DFT results

AsP₇S₁₂ in P1; rVV10; electron effective mass m* 1.24 m0
ZrHf₄S₄Se₆ in Cm; optB88-vdW (remark: doubtful); electron effective mass m* 0.59 m0